Calculated properties

sinnerite (Cu₆As₄S₉) / r2SCAN / elastic constant (C24) 0.8 GPa / elastic constant (C25) 0.2 GPa / elastic constant (C26) -9.5 GPa / elastic constant (C34) -0.2 GPa / elastic constant (C35) -0.4 GPa / elastic constant (C36) 9.5 GPa
CrPuS3 (Pnma) / r2SCAN / states at the Fermi level 0.077 per eV per atom